DFT results

r²SCAN with HSE06 band edges predicts that Al on Si's site in open-framework Si (Si24) [Cmcm] (site 8f at 0 0.43 0.16) has an E<sub>CBM</sub> - E(0/1-) of 1.00 eV. Experimentally, Si (Fd-3m) has a defect level above the valence band of 67 meV, or 0.067 eV (for Al, acceptor, substitutional). r²SCAN with HSE06 band edges predicts that N on O's site in Ca2Sb2O7 [Imma] (site 4e at 0 0.25 0.85) has an E<sub>CBM</sub> - E(3+/2+) of 3.27 eV, an E(0/1-) - E<sub>VBM</sub> of 1.78 eV and an E<sub>CBM</sub> - E(0/1-) of 2.00 eV. r²SCAN with HSE06 band edges gives interstitial oxygen in Li<sub>4</sub>UO<sub>5</sub> [I4/m] an E<sub>CBM</sub> - E(2+/1+) of 3.98 eV, an E(1+/0) - E<sub>VBM</sub> of 0.76 eV, an E<sub>CBM</sub> - E(1+/0) of 3.27 eV, an E(0/2-) - E<sub>VBM</sub> of 3.04 eV and an E<sub>CBM</sub> - E(0/2-) of 0.99 eV. r²SCAN with HSE06 band edges predicts that substitutional niobium on the tungsten site in barium tungsten oxide-II (Wyckoff position 4e at (0.01, 0.16, 0.42)) (remark: further charges may be stable) has an E<sub>CBM</sub> - E(2+/1+) of 4.20 eV.